Calculated properties

formula, space group, theory, "calculated direct gap E_g,dir [eV]"
SrCaI₄, Cmmm, GW (G0W0 from r2SCAN), 6.168